Simulation summary

* monoclinic HgCu2GeTe2S2 (space group C2): r2SCAN+rVV10 unit cell volume (16 atoms) 377.9 Å³
* tetragonal AlGa2InP4 (space group P-42m): PET-MAD-S 1.6 (machine-learned potential) unit cell volume (8 atoms) 172.8 Å³
* tetragonal AlGa2PAs2 (space group I-4m2): PET-OMAD-S (machine-learned potential) unit cell volume (12 atoms) 262.6 Å³
* orthorhombic RuCu2O5 (space group Immm): r2SCAN meta-GGA unit cell volume (Z = 2) 181.0 Å³
* Sr4TaNb3O14 (space group Amm2): DFT (PBEsol) unit cell volume 609.8 Å³, number of atoms in the cell 44
* orthorhombic VLaO3: r2SCAN+U+rVV10 unit cell volume (Z = 4) 240.6 Å³
* Sc4NbZn5 (space group P4/mmm): r2SCAN meta-GGA unit cell volume (10 atoms) 178.2 Å³
* trigonal SnGa2Pt9 (space group P-3m1): PET-OMat-S (machine-learned potential) unit cell volume (12 atoms) 189.5 Å³, volume per atom 15.79 Å³
* cubic SnNi2Ru (space group Fm-3m): RPBE unit cell volume (Z = 4) 229.2 Å³, volume per atom 14.32 Å³
* moganite (SiO2) (space group C2/c): DFT (PBEsol) unit cell volume (Z = 12) 468.8 Å³
* Tl6SeI4 (space group P4/mnc): PBE0 unit cell volume 893.6 Å³, number of formula units Z 2
* cubic ScK2O6Cl (space group Fm-3m): DFT (PBEsol) unit cell volume (Z = 4) 438.2 Å³
* tetragonal CuMoNb2 (space group P4/mmm): PET-MAD-S 1.6 (machine-learned potential) unit cell volume (4 atoms) 63.51 Å³
* Ga5PAs3Sb (space group Imm2): HSE12s+SOC unit cell volume 469.2 Å³, number of formula units Z 2
* KSrCoF6 (space group P-1): r2SCAN+U unit cell volume 248.0 Å³, number of formula units Z 2
* CaAgCu3Ni (space group Cm): SevenNet-0 (machine-learned potential) unit cell volume 180.5 Å³, number of atoms in the cell 12, volume per atom 15.04 Å³
* monoclinic Pb2SnGeSe2S2 (space group Pm): DFT (PBEsol) unit cell volume 204.5 Å³, number of formula units Z 1, volume per atom 25.56 Å³
* Sr2AlSbTe5 (space group Cmc21): r2SCAN+rVV10 unit cell volume (Z = 4) 1189 Å³, volume per atom 33.03 Å³
* orthorhombic NbCa2O4F (space group Pnma): HSE06 hybrid DFT unit cell volume 469.8 Å³, number of formula units Z 4
* inverse perovskite Ba3PbO (space group Pm-3m): DFT (PBE) (remark: doubtful) unit cell volume 167.5 Å³, number of formula units Z 1, volume per atom 33.50 Å³
* tetragonal Rh2MgSi (space group P4/mmm): r2SCAN meta-GGA unit cell volume (4 atoms) 54.56 Å³
* hexagonal AgCuGa2O4 (space group P-6m2): HSE06 hybrid DFT unit cell volume 92.47 Å³, number of atoms in the cell 8, volume per atom 11.56 Å³
* trigonal In3C2F (space group P3): r2SCAN meta-GGA unit cell volume 1379 Å³, number of atoms in the cell 72
* orthorhombic SnCsI3 (space group Pnma): rVV10 (remark: it relaxed far from the starting structure) unit cell volume 926.6 Å³, number of formula units Z 4
* Sr4Sb6O19 (space group Pn-3): r2SCAN meta-GGA unit cell volume (Z = 2) 838.7 Å³
* Li4SrP3 (space group I4/mmm): r2SCAN meta-GGA unit cell volume 568.6 Å³, number of atoms in the cell 32
* hexagonal GaRuSc (space group P-62m): r2SCAN meta-GGA unit cell volume 145.9 Å³, number of atoms in the cell 9, volume per atom 16.21 Å³
* monoclinic SnHf2GeO8 (space group Cm): SevenNet-0 (machine-learned potential) unit cell volume 333.7 Å³, number of atoms in the cell 24, volume per atom 13.90 Å³
* orthorhombic Ni3Ti2 (space group Cmcm): r2SCAN meta-GGA unit cell volume (20 atoms) 252.7 Å³
* cubic GaOsSr2O6 (space group Fm-3m): MACE-MPA-0 (machine-learned potential) (remark: not the ground state) unit cell volume (Z = 4) 498.1 Å³
* double perovskite NbInCa2O6: r2SCAN0 unit cell volume (20 atoms) 245.4 Å³
* tetragonal Pt3Ta (space group P4/mmm): DFT-LDA unit cell volume (Z = 1) 60.68 Å³